First-principles data

formula, symmetry, case, method, remark, result
Co₅Mn₆Rh, "Immm, No. 71", -, DFT (r2SCAN), -, formation energy from the elements -0.15 eV/atom
AsPdY, "P6₃mc, No. 186", -, DFT (r2SCAN), -, avg. Bader vol. (Y) 15.1 Å^3; avg. Bader vol. (Pd) 21.3 Å^3; avg. Bader vol. (As) 23.3 Å^3
Ga₃SnZn₂, "Cmcm, No. 63", -, DFT (r2SCAN), -, theoretical energy gap 0.00 eV
Fe0.25Zn0.75Ta2O6, P42/mnm, random alloy, r²SCAN+U, -, mixing energy 0.1 meV atom⁻¹; Ω (regular solution model) 0.004 eV per shared site; density ρ 8.35 g/cc; excess volume relative to Vegard's law 0.0 %
Cs₂O₄P, "P2₁/m, No. 11", -, r²SCAN+rVV10, -, splitting between the top valence band and the next same-spin band 0.02 eV; energy separation between the spin-up and spin-down valence-band maxima 0.39 eV
CdK₂O₄Si, "Pca2₁, No. 29", -, DFT (r2SCAN), -, electron occupation of the 2p subshell per oxygen atom 5.3; O 2p-band center vs. VBM (occupied states) -1.81 eV
C₁₄H₁₀O₂, "P1̄, No. 2", -, r²SCAN+rVV10, -, CBM effective mass 4.70 m₀
Cl₂FI, "P1̄, No. 2", -, rVV10, doubtful, reciprocal of the direction-averaged inverse hole effective mass 7.630 m₀
Ag₄Al₂La₃, "C2/m, No. 12", -, DFT (r2SCAN), "metallic, and in good metals electrons carry most of the heat", bulk modulus divided by modulus of rigidity 3.32; longitudinal sound velocity 3.57 km s⁻¹; shear-wave speed c_s 1.65 km s⁻¹; Debye-averaged speed of sound 1.86 km s⁻¹; Debye temperature (Θ_D) 191 K; lower limit of lattice thermal conductivity 0.45 W/(m K)
Zr2ZnAl, P4/mmm, -, DFT (r2SCAN), -, color coordinate L* 75; a* coordinate in CIELAB color space 2; b* 1; C*_ab 3
bixbyite O₃Sc₂, -, Si(Sc), hybrid DFT (HSE06), -, metastable trap level E_t − E_v (1+/0) 5.36 eV; metastable donor ionization energy (1+/0) 0.34 eV; metastable acceptor ionization energy (0/1−) 4.81 eV; metastable trap depth E_c − E_t (0/1−) 0.89 eV
Co2Pd2Cu3, Imm2, -, EAM (force field), -, G_H 42.45 GPa; modulus of elasticity (Hill average) 115.8 GPa; Voigt-Reuss-Hill Poisson ratio ν_VRH 0.364; polycrystalline longitudinal elastic wave velocity v_l 4.502 km s⁻¹; transverse elastic wave velocity in the polycrystal 2.084 km s⁻¹; Debye characteristic temperature from elastic data 299.9 K
Ca₃N₃Ta, "Cmcm, No. 63", -, r²SCAN shifted to the HSE06 gap, -, theoretical absorption edge offset above E_g 0.00 eV; photon energy at which the direct absorption coefficient reaches 10 μm⁻¹ 1.23 eV; ideal solar conversion efficiency of a 0.5 micron thick PV cell without phonon-assisted absorption 33.4 %
BaF₅ISn₂, "Pmma, No. 51", -, DFT (r2SCAN), -, mean net atomic charge of Ba from Bader analysis 1.73 e; mean net atomic charge of Sn from Bader analysis 1.51 e; mean net atomic charge of I from Bader analysis -0.67 e; mean net atomic charge of F from Bader analysis -0.81 e
Al₂BaGeS₆, "P1, No. 1", -, DFT (r2SCAN), -, vibrational contribution to the free energy at 50 K 44 meV atom⁻¹; vibrational contribution to the free energy at 100 K 41 meV atom⁻¹; vibrational contribution to the free energy at 200 K 25 meV atom⁻¹; vibrational contribution to the free energy at 600 K -118 meV atom⁻¹; vibrational contribution to the free energy at 1000 K -333 meV atom⁻¹
BiEu₂FeO₇, "Imma, No. 74", -, r²SCAN+U, -, net magnetization 1.55 Bohr magnetons per atom
α-Ce, Fm-3m, -, PBEsol+SOC, -, ħω_p 4.7 eV; r.m.s. band velocity at the Fermi level 0.32 ×10⁶ m/s; density of states at the Fermi level for both spins 1.95 per eV per atom; total e–ph coupling constant 0.28; electron–phonon transport coupling constant λ_tr 0.33; phonon energy at which the cumulative transport electron-phonon coupling reaches half its total 10 meV
AlF₆LiTl₂, "Fm3̄m, No. 225", -, DFT (r2SCAN), -, mean atomic volume 13.5 Å³/atom
MgMnIr4Ga2, P4/mmm, -, r²SCAN+SOC, -, orbital magnetic moment of manganese with spins along the b axis 0.070 μB; orbital magnetic moment of iridium with spins along the b axis -0.028 μB; m_orb(Mn) for M ∥ a 0.067 μB
CdNa₂O₆Os, "P2₁/c, No. 14", -, DFT (r2SCAN), -, formation energy from the elements -1.37 eV/atom
Al₈Cu₄Zr, "I4/mmm, No. 139", -, DFT (r2SCAN), -, reflectance dip wavelength 450 nm; reflectivity at the dip wavelength 59 %
Zr2Ti4C3Sb3, C2/c, -, DFT (r2SCAN), -, minimum Ti–C interatomic distance 2.16 Å; minimum Zr–C interatomic distance 2.28 Å; minimum Ti–Sb interatomic distance 2.93 Å
Co5SiB2, I4/mcm, (310) surface, DFT (r2SCAN), -, surface energy 2.59 J/m²
Br₆CsSnY, "P312, No. 149", -, r²SCAN+rVV10, -, effective mass of electrons in the (001) plane 1.7 m₀; electron effective mass m_e* along the c direction 3.8 m₀
Ac₂K₂O₁₀Zr₃, "I4/mmm, No. 139", -, DFT (r2SCAN), -, mean net atomic charge of K from Bader analysis 0.84 e; mean net atomic charge of Ac from Bader analysis 2.29 e; mean net atomic charge of Zr from Bader analysis 2.60 e; mean net atomic charge of O from Bader analysis -1.41 e
C12H16OSe2, P-1, -, r²SCAN+rVV10, -, minimum C–H interatomic distance 1.08 Å; shortest C–C bond length 1.39 Å; minimum C–O interatomic distance 1.41 Å; minimum C–Se interatomic distance 1.97 Å
film of trigonal CaI₂ (0001) on rhombohedral InSe (0001), -, -, r²SCAN+rVV10, -, ideal work of separation 0.15 J/m²; d_min (film–substrate) 3.81 Å; interfacial dipole -0.16 eV
BMn₂Ta, "Cmcm, No. 63", -, hybrid DFT (HSE06), -, formation energy from the elements 0.37 eV/atom
Au₅Sn₂, "C2/c, No. 15", -, DFT (r2SCAN), -, formation energy from the elements -0.04 eV/atom
Au₂MgPd₂, "C2/m, No. 12", -, DFT (r2SCAN), -, Pd 4d partial density of states at the Fermi level per eV per Pd atom 0.27; Au 5d partial density of states at the Fermi level per eV per Au atom 0.080
film of cubic Na (110) on hexagonal TaSi₂ (0001), -, -, r²SCAN+rVV10, -, ideal work of separation 1.13 J/m²; d_min (film–substrate) 2.86 Å; work function of Na minus that of TaSi₂ -1.31 eV
Br₄PtSr, "I4̄m2, No. 119", -, r²SCAN+rVV10 shifted to the HSE06 gap, -, long-wavelength index of refraction 1.95; clamped-ion dielectric permittivity ε(∞) 3.80; index of refraction at 589 nm 2.01; long-wavelength Δn 0.266; birefringence value (Δn) at λ = 589 nm 0.303; photon energy at which the direct absorption coefficient reaches 1 μm⁻¹ 3.34 eV